Computed values

NiCa (R-3m), H in an interstitial position (H$_{i}$); DFT-r2SCAN; change of the cell's net moment with one H atom added -0.27 μB